When BiU$_2$N$_2$ (I4/mmm, no. 139) is calculated with r2SCAN meta-GGA, the metric chroma (C*) is 4, the CIELAB lightness is 72.8, the a* value is -4, the CIELAB yellow-blue coordinate b* is 2, the lowest plasma energy ħω_p over all polarisations is 1.19 eV and the median-to-maximum ratio of the plasma frequencies along the three principal axes is 0.99. We ran r2SCAN meta-GGA on Np2C3 (I-43d) and found that its metric chroma (C*) is 8, its CIELAB lightness is 74.9, its a* value is -1, its CIELAB yellow-blue coordinate b* is 8, its lowest plasma energy ħω_p over all polarisations is 1.03 eV and its median-to-maximum ratio of the plasma frequencies along the three principal axes is 0.90.